Calculated properties

- KNaGa$_2$H$_8$ in #166: HSE06 computed least direct gap 6.02 eV
- ZnSiO3 in R-3c: HSE06 computed least direct gap 5.84 eV, density 5.64 g/cm³, energy above competing phases 265 meV/atom; vs lab value: ZnSiO3 (ilmenite, R-3): density 5.253 g/cm³ (X-ray density, powder X-ray diffraction)
- Sr$_2$AlSbO$_6$ in #87: HSE06 computed least direct gap 4.28 eV, density 5.97 g/cm³, energy above competing phases -3 meV/atom
- LaPaN$_2$Se in #8: HSE06 computed least direct gap 2.67 eV
- Ba$_2$ZnWO$_6$ (barium zinc tungstate) in #225: HSE06 computed least direct gap 4.64 eV, density 7.68 g/cm³, energy above competing phases -4 meV/atom
- BeNF$_7$ in #36: HSE06 computed least direct gap 5.28 eV
- CaCu2S2 in P-3m1: HSE06 computed least direct gap 2.42 eV
- Ag2TeBr6 in P-31m: HSE06 computed least direct gap 2.70 eV
- Zn$_4$P$_6$N$_{12}$S in #217: HSE06 computed least direct gap 5.98 eV
- CaB$_2$O$_4$ (calcium metaborate) in #15: HSE06 computed least direct gap 7.33 eV
- Rb$_2$Zn$_3$TeS$_3$ in #9: HSE06 computed least direct gap 3.48 eV
- Ca4ScSbSe4 in I4/m: HSE06 computed least direct gap 1.75 eV
- Na$_2$BaW$_2$O$_8$ in #148: HSE06 computed least direct gap 6.86 eV
- RbTlHg$_2$Br$_6$ in #11: r²SCAN+rVV10 computed least direct gap 1.46 eV
- PbI2 in P63/mmc: HSE06 computed least direct gap 3.00 eV; vs lab value: PbI2 (hexagonal, P-3m1): band gap 2.3 eV (300 K, direct)
- La$_2$GeI$_2$ in #164: HSE06 computed least direct gap 0.77 eV
- KLaTe$_4$ in #125: HSE06 computed least direct gap 1.81 eV
- NaSr2ReO6 in P21/c: r2SCAN computed least direct gap 2.70 eV
- LuNbO$_4$ (lutetium orthoniobate) in #125: HSE06 computed least direct gap 5.18 eV
- KRhTe$_2$ in #164: r²SCAN+rVV10 computed least direct gap 1.11 eV
- Hf$_3$TaON$_5$ in #1: HSE06 computed least direct gap 3.50 eV, density 10.67 g/cm³
- Sr$_3$PbS$_4$ in #221: HSE06 computed least direct gap 1.93 eV, density 4.58 g/cm³, energy above competing phases -10 meV/atom
- LiBaP$_3$O$_9$ in #146: HSE06 computed least direct gap 7.34 eV
- Fe$_3$O$_4$ (triiron tetraoxide) in #74: r²SCAN+U computed least direct gap 0.58 eV